DFT results

With DFT-r2SCAN, we obtain for Sc2CHF (space group P3m1, trigonal) an electrons per atom (filled shells, Sc 3d) of 1.6, a band centre from the valence band top (filled shells, Sc 3d) of -2.22 eV, an electrons per atom (filled shells, C 2p) of 3.5, a band centre from the valence band top (filled shells, C 2p) of -0.93 eV, an electrons per atom (filled shells, H 1s) of 1.3 and a band centre from the valence band top (filled shells, H 1s) of -3.21 eV. With DFT-r2SCAN, we obtain for LuNi4Cd (space group F-43m) an electrons per atom (filled shells, Cd 4d) of 9.9 and a band centre from the Fermi level (filled shells, Cd 4d) of -9.15 eV. With DFT-r2SCAN, we obtain for ZnSnF6 (space group P-31c, trigonal) an electrons per atom (filled shells, F 2p) of 5.7 and a band centre from the valence band top (filled shells, F 2p) of -2.07 eV. With r2SCAN+rVV10, we obtain for C3H3CsN2O3S (space group P21/c, monoclinic) an electrons per atom (filled shells, Cs 5p) of 6.0, a band centre from the valence band top (filled shells, Cs 5p) of -5.76 eV, an electrons per atom (filled shells, C 2p) of 2.9, a band centre from the valence band top (filled shells, C 2p) of -4.36 eV, an electrons per atom (filled shells, O 2p) of 4.9 and a band centre from the valence band top (filled shells, O 2p) of -2.59 eV. Calculations on V4O9 (space group C2/m) with r2SCAN+U yield an electrons per atom (filled shells, V 3d) of 2.9, a band centre from the valence band top (filled shells, V 3d) of -4.39 eV, an electrons per atom (filled shells, O 2p) of 4.8 and a band centre from the valence band top (filled shells, O 2p) of -4.07 eV. With r2SCAN+rVV10, we obtain for Rb4AuH2F (space group P2/m, monoclinic) an electrons per atom (filled shells, Rb 4p) of 6.0, a band centre from the valence band top (filled shells, Rb 4p) of -10.59 eV, an electrons per atom (filled shells, Au 5d) of 10, a band centre from the valence band top (filled shells, Au 5d) of -2.16 eV, an electrons per atom (filled shells, H 1s) of 1.6 and a band centre from the valence band top (filled shells, H 1s) of -0.45 eV. Calculations on Zr2ZnGa9 (space group P4/mmm, tetragonal) with DFT-r2SCAN yield an electrons per atom (filled shells, Ga 4p) of 2.0 and a band centre from the Fermi level (filled shells, Ga 4p) of -4.21 eV. Calculations on Fe2RuZnN (space group P4/mmm, tetragonal) with DFT-r2SCAN yield an electrons per atom (filled shells, N 2p) of 4.2 and a band centre from the Fermi level (filled shells, N 2p) of -7.20 eV. With DFT-r2SCAN, we obtain for CoPt4Cu5 (space group P-1, triclinic) an electrons per atom (filled shells, Co 3d) of 7.5, a band centre from the Fermi level (filled shells, Co 3d) of -3.08 eV, an electrons per atom (filled shells, Pt 5d) of 9.2, a band centre from the Fermi level (filled shells, Pt 5d) of -3.27 eV, an electrons per atom (filled shells, Cu 3d) of 9.7 and a band centre from the Fermi level (filled shells, Cu 3d) of -2.49 eV. Calculations on RbMnCr2O8 (space group P-1, triclinic) with r2SCAN+U yield an electrons per atom (filled shells, O 2p) of 4.7 and a band centre from the valence band top (filled shells, O 2p) of -2.95 eV. With DFT-r2SCAN, we obtain for Li4NAt (space group Pbcm, orthorhombic) an electrons per atom (filled shells, N 2p) of 4.9, a band centre from the valence band top (filled shells, N 2p) of -0.35 eV, an electrons per atom (filled shells, At 6p) of 5.6 and a band centre from the valence band top (filled shells, At 6p) of -2.69 eV. With DFT-r2SCAN, we obtain for Ce2CoGa9Ge2 (space group P4/nmm) an electrons per atom (filled shells, Ce 5d) of 2.4, a band centre from the Fermi level (filled shells, Ce 5d) of -2.93 eV, an electrons per atom (filled shells, Ce 4f) of 1.1, a band centre from the Fermi level (filled shells, Ce 4f) of -0.50 eV, an electrons per atom (filled shells, Co 3d) of 8.0 and a band centre from the Fermi level (filled shells, Co 3d) of -1.60 eV. With r2SCAN+U, we obtain for CdMn2O4 (space group I41/amd) an electrons per atom (filled shells, Cd 4d) of 9.9, a band centre from the valence band top (filled shells, Cd 4d) of -7.34 eV, an electrons per atom (filled shells, Mn 3d) of 4.9, a band centre from the valence band top (filled shells, Mn 3d) of -3.59 eV, an electrons per atom (filled shells, O 2p) of 5.2 and a band centre from the valence band top (filled shells, O 2p) of -3.41 eV. Calculations on Ba2SrAg3Bi4 (space group P-4m2, tetragonal) with r2SCAN+rVV10 yield an electrons per atom (filled shells, Ba 5p) of 6.0, a band centre from the Fermi level (filled shells, Ba 5p) of -14.25 eV, an electrons per atom (filled shells, Ag 4d) of 9.9, a band centre from the Fermi level (filled shells, Ag 4d) of -4.86 eV, an electrons per atom (filled shells, Bi 6s) of 1.8 and a band centre from the Fermi level (filled shells, Bi 6s) of -10.85 eV. With r2SCAN+rVV10, we obtain for C13H18ClNO (space group P-1, triclinic) an electrons per atom (filled shells, C 2p) of 2.9, a band centre from the valence band top (filled shells, C 2p) of -4.11 eV, an electrons per atom (filled shells, H 1s) of 0.7, a band centre from the valence band top (filled shells, H 1s) of -4.87 eV, an electrons per atom (filled shells, O 2p) of 4.6 and a band centre from the valence band top (filled shells, O 2p) of -2.67 eV. With r2SCAN+rVV10, we obtain for BaWS4 (space group P21/c) an electrons per atom (filled shells, Ba 5p) of 6.0, a band centre from the valence band top (filled shells, Ba 5p) of -12.12 eV, an electrons per atom (filled shells, W 5d) of 4.6, an electrons per atom (filled shells, S 3p) of 4.7 and a band centre from the valence band top (filled shells, S 3p) of -2.07 eV.